[DFT-r2SCAN] MnRh3Pt12 (P4/mmm): energy above hull = 15 meV/atom, cohesive energy = 5.62 eV/atom, states at Fermi level = 1.32 per eV per atom, unenhanced Sommerfeld coefficient = 49.6 mJ/(mol K²), density = 18.77 g/cm³, formation energy with spin-orbit coupling = -0.135 eV/atom
[DFT-r2SCAN] Y3Pd2Ge3 (Cmcm): energy above hull = 5 meV/atom, cohesive energy = 5.05 eV/atom, states at Fermi level = 0.27 per eV per atom, unenhanced Sommerfeld coefficient = 5.12 mJ/(mol K²), density = 7.09 g/cm³
[PBEsol+DMFT] tetragonal Pd₅Ni (No. 123), (101) surface, slab thickness = 5.3 Å: electronic heat capacity coefficient γ = 53.718 mJ/(mol K²)
[DFT-r2SCAN] orthorhombic CaCuAl₄ (No. 63): energy above hull = 24 meV/atom, cohesive energy = 3.67 eV/atom, states at Fermi level = 0.24 per eV per atom, unenhanced Sommerfeld coefficient = 3.48 mJ/(mol K²), density = 3.28 g/cm³
[DFT-r2SCAN] Ca3PdIn3Si2 (P-62m): energy above hull = 63 meV/atom, cohesive energy = 3.60 eV/atom, states at Fermi level = 0.26 per eV per atom, unenhanced Sommerfeld coefficient = 5.58 mJ/(mol K²), density = 5.13 g/cm³
[DFT-r2SCAN] orthorhombic Ba₂PdZn₅ (No. 63): energy above hull = 88 meV/atom, cohesive energy = 2.22 eV/atom, states at Fermi level = 0.41 per eV per atom, unenhanced Sommerfeld coefficient = 7.68 mJ/(mol K²), density = 6.36 g/cm³
[DFT-r2SCAN] Sr3LaIn4 (P4/mmm): energy above hull = 26 meV/atom, cohesive energy = 2.93 eV/atom, states at Fermi level = 0.54 per eV per atom, unenhanced Sommerfeld coefficient = 10.16 mJ/(mol K²), density = 5.45 g/cm³
[r²SCAN+U+rVV10] trigonal Cs₂NaMnBr₆ (No. 164): energy above hull = 29 meV/atom, states at Fermi level = 0.23 per eV per atom, unenhanced Sommerfeld coefficient = 5.4 mJ/(mol K²), density = 4.23 g/cm³